Calculated properties

[DFT-LDA] zinc-blende GeSi, -2.4% biaxial strain in (001), no Poisson relaxation: lowest zone-center optical phonon frequency (negative if imaginary) = 436.1 cm⁻¹
[GGA-PBEsol] Cd2F6Hg [Immm], (100) face, slab thickness = 5.8 Å: surface ionization potential = 7.14 eV
[GGA-PBEsol] C2HfTa [P4/mmm]: volumetric mass density = 13.84 g/cm³, mean distance to the closest neighbouring atom = 2.250 Å, unit-cell edge length a = 3.198 Å, lattice parameter c = 4.500 Å, mean distance d_avg of the 6 nearest atoms from the Hf site = 2.257 Å [measured: Ta0.5Hf0.5C (alloy, rock salt, Fm-3m): density 13.6 g/cm³ (X-ray diffraction)]
[r²SCAN] Mn3SiU2 [P6_3/mmc], spin-paired calculation: volumetric mass density = 12.98 g/cm³, cohesive energy (E_coh) = 4.24 eV/atom, density of states at the Fermi energy = 1.602 per eV per atom